formula & space group & system & theory & result \\
\hline
wolframite-type scandium tantalate & P2/c & - & DFT (r2SCAN) & calculated band gap 4.66 eV \\
K$_3$CeY$_2$Se$_6$ & C2/m & - & r²SCAN+rVV10 & highest phonon frequency 222 cm-1; highest longitudinal phonon frequency at gamma 221 cm-1; mean phonon frequency 128 cm-1; Debye temperature of the mean phonon frequency 245 K; widest phonon gap 0 cm-1; zero point energy 23.8 meV/atom \\
Y$_8$P$_3$Te$_4$S(0001) surface & R$\bar{3}$m & outermost layer half a layer of Te, subsurface 4 Y & r²SCAN+rVV10 & work function 4.67 eV \\
Ba$_2$Au$_4$SnBi$_3$ & P$\bar{4}$m2 & - & r²SCAN+rVV10 & plasma frequency 3.40 eV; rms Fermi velocity 6.05 ×10⁵ m/s; resistivity times mean free path 27.9 ×10⁻¹⁶ Ω m²; lowest plasma frequency 2.21 eV; highest plasma frequency 3.85 eV; resistivity times mean free path along best axis 22.3 ×10⁻¹⁶ Ω m² \\
strontium nickel niobate & P$\bar{3}$m1 & - & r²SCAN-L & hole mass (harmonic mean over directions) 1.114 m_e; largest spin moment on one atom 1.613 μB \\
KBa2TeO6 & P21/c & - & hybrid DFT (HSE06) & calculated least direct gap 0.76 eV \\
Ba4InSbO8 & Cmmm & electrons & r²SCAN+SOC & highest power factor over relaxation time (300 K) 2.6 ×10¹⁰ W/(m K² s); highest power factor over relaxation time (600 K) 7.2 ×10¹⁰ W/(m K² s); highest power factor over relaxation time (900 K) 13 ×10¹⁰ W/(m K² s) \\
samaria & P$\bar{3}$m1 & - & DFT (r2SCAN) & electron density of states mass 1.2 m_e; effective density of conduction states at 300 K 3.5e+19 per cm³; distance to the next conduction band 1.55 eV; hole mass 1.5 m_e; hole density of states mass 1.6 m_e; effective density of valence states at 300 K 5e+19 per cm³ \\
SnHfSi2O8 & Cmm2 & - & DFT-PBEsol & lowest optical phonon at the zone centre (negative if imaginary) 86.50 cm⁻¹; mean electronic relative permittivity 4.202; long-wavelength refractive index (mean over directions) 2.050 \\
Ga$_5$Ge$_3$ & C2/m & - & DFT (r2SCAN) & density 5.48 g/cm³; energy above competing phases 41 meV/atom; cohesive energy 3.19 eV/atom; states at Fermi level 0.19 per eV per atom \\
K$_2$SrCl$_4$ & Pbam & - & r²SCAN+SOC & valence spin splitting 0.00 meV; valence spin splitting coefficient α 0.00 eV Å; conduction spin splitting 0.00 meV; conduction spin splitting coefficient α 0.00 eV Å \\
211 MAX phase Nb$_2$AlC & - & substitutional bromine impurity at the carbon site (BrC), 1 of 8 replaced & hybrid DFT (HSE06) & density of states within about 0.4 eV of the Fermi level 0.296 states/eV per atom \\
spinel magnesium chromite & - & - & r²SCAN+U & electron density of states mass 1.4 m_e; effective density of conduction states at 300 K 4.2e+19 per cm³; distance to the next conduction band of its spin 0.03 eV; hole mass 3.5 m_e; hole density of states mass 3.9 m_e; effective density of valence states at 300 K 2e+20 per cm³ \\
VPtB & Cmcm & - & DFT (r2SCAN) & plasma frequency 5.06 eV; rms Fermi velocity 4.33 ×10⁵ m/s; resistivity times mean free path 9.20 ×10⁻¹⁶ Ω m²; lowest plasma frequency 2.95 eV; highest plasma frequency 6.24 eV; resistivity times mean free path along best axis 6.47 ×10⁻¹⁶ Ω m² \\
Tl2SrSnCl6 & R3 & - & r²SCAN+rVV10 & calculated least direct gap 3.40 eV; calculated band gap with spin-orbit coupling 3.25 eV \\
Rb$_2$PbMgF$_6$ & Fm$\bar{3}$m & - & DFT (r2SCAN) & field gradient Vzz (Rb) 0.00 ×10²¹ V/m²; field gradient Vzz (Pb) 0.00 ×10²¹ V/m²; field gradient Vzz (Mg) 0.00 ×10²¹ V/m²; field gradient Vzz (F) 3.84 ×10²¹ V/m²; field gradient's asymmetry (F) 0.00 \\